{"compound": "TaO2", "space_group": "P21/c", "method": "SevenNet-0 (machine-learned potential)", "energy relative to the rutile structure [meV/atom]": -16.54}